{"compound": "TlC8F", "space_group": "P3", "method": "r2SCAN+rVV10", "magnetic moment per atom [μB per atom]": 0.00}
{"compound": "monoclinic ZnCsAs", "space_group": "C2/m, monoclinic", "method": "r2SCAN+rVV10", "magnetic moment per atom [μB per atom]": 0.00}